First-principles data

compound & symmetry & system & theory & calculated band-gap energy [eV] \\
\hline
RbMnPuSe3 & P2_1/m & - & HSE06 & 2.10 \\
Sc7Zr2 & P-31m & - & r²SCAN & 0.00 \\
PbSe2 & Pnnm & - & LC-ωPBE & 5.06 \\
AgAlSiSe4 & I-4 & +2% [001] uniaxial strain, lateral dimensions fixed & r²SCAN & 2.28 \\
T′-La2CuO4 & I4/mmm & (110) plane strained biaxially by +1% & PBEsol & 0.00 \\
Ni2FeTe2 & P21/m & - & HSE06 & 0.00 \\
PbS2(100) & Pnnm & 10.8-Å-thick slab & HSE06 & 1.21 \\
Rh2ZnB2 & I4/mmm & - & r²SCAN & 0.00 \\
K2Mg3SiAs4 & C222 & - & HSE06 & 1.59 \\
La12Sn3Al & P4/mmm & at the lattice parameters of La12Zn3Al & HSE12+SOC & 0.00 \\
Hf2ZrN4 & Fd-3m & - & r²SCANh & 1.77 \\
TaVGa & Imma & (100) plane strained biaxially by +1% & HSE12s & 0.00 \\